InB5N6 (space group P-62m) | r2SCAN+D3(BJ) | unit cell volume: 123.8 Å³ | number of atoms in the cell: 12 | volume per atom: 10.31 Å³
monoclinic K<sub>4</sub>AgPu<sub>3</sub>O<sub>12</sub> (space group #12) | r2SCAN+U | unit cell volume: 1247 Å³ | number of formula units Z: 4
L12 ZrRh<sub>3</sub> | PW91 | conventional cell volume: 62.05 Å³ | number of formula units Z: 1 | volume per atom: 15.51 Å³
tetragonal BaYPt<sub>2</sub> (space group #123) | DFT (r2SCAN) | unit cell volume (4 atoms): 97.56 Å³
hexagonal K<sub>5</sub>AgTe<sub>3</sub> (space group #189) | PW91 | volume of the unit cell: 398.7 Å³ | number of atoms in the cell: 9
orthorhombic MnGaB (space group #65) | hybrid DFT (HSE06) | cell volume V: 128.7 Å³ | number of atoms in the cell: 12
monoclinic Nb<sub>3</sub>VSe<sub>10</sub> (space group #6) | DFT (r2SCAN) | cell volume (Z = 1): 392.5 Å³
Tm2ZnS4 (space group Pnma) | vdW-DF3-opt2 | conventional cell volume: 639.2 Å³ | number of formula units Z: 4
WRu3 (space group I4/mmm) | DFT (r2SCAN) | unit cell volume (8 atoms): 112.9 Å³
cubic ZrTi (space group #221) | PET-OMat-S (machine-learned potential) | cell volume: 40.00 Å³ | number of formula units Z: 1 | volume per atom: 20.00 Å³
T′-La2CuO4 (space group I4/mmm) | optB88-vdW | unit cell volume (Z = 2): 203.7 Å³
tetragonal Ba<sub>4</sub>Sb<sub>2</sub>O (space group #107) | DFT (PBEsol) | cell volume: 492.0 Å³ | number of atoms in the cell: 14
monoclinic titanium trichloride (space group #5) | r2SCAN+U+rVV10 | cell volume: 372.2 Å³ | number of atoms in the cell: 16
monoclinic SrBe<sub>2</sub>MnF<sub>8</sub> (space group #12) | r2SCAN+U | unit cell volume (Z = 2): 313.7 Å³
orthorhombic Hf<sub>2</sub>Te<sub>2</sub>HF<sub>3</sub> (space group #69) | DFT (PBEsol) | cell volume V (32 atoms): 721.0 Å³ | volume per atom: 22.53 Å³
orthorhombic ordered CdSe<sub>0.5</sub>Te<sub>0.5</sub> (space group #31) | PET-OMAD-S (machine-learned potential) | unit cell volume (8 atoms): 248.3 Å³
orthorhombic lutetium nickel borocarbide (space group #69) | PET-OMat-S (machine-learned potential) | volume of the conventional unit cell: 252.7 Å³ | number of atoms in the cell: 24 | volume per atom: 10.53 Å³
monoclinic Sr<sub>2</sub>MgIn<sub>3</sub> (space group #8) | DFT (PBEsol) | cell volume (12 atoms): 348.9 Å³ | volume per atom: 29.07 Å³
tetragonal Sr<sub>2</sub>Cu<sub>2</sub>SSeF<sub>2</sub> (space group #99) | DFT (PBEsol) | cell volume: 135.3 Å³ | number of formula units Z: 1 | volume per atom: 16.92 Å³
TiGa6 (space group P63/mmc) | DFT (r2SCAN) | conventional cell volume: 237.3 Å³ | number of formula units Z: 2
Ti3RuCN (space group Imm2) | MACE-MPA-0 (machine-learned potential) | conventional cell volume: 146.6 Å³ | number of atoms in the cell: 12
orthorhombic Ti<sub>3</sub>VC<sub>4</sub> (space group #65) | DFT (r2SCAN) | volume of the unit cell (16 atoms): 156.6 Å³
rhombohedral CaNiSi<sub>2</sub> (space group #166) | MS1 | conventional cell volume (hexagonal axes): 211.5 Å³ | number of atoms in the cell: 12
rhombohedral NdZnAsO (space group #166) | DFT (r2SCAN) | cell volume V (hexagonal axes, Z = 6): 450.2 Å³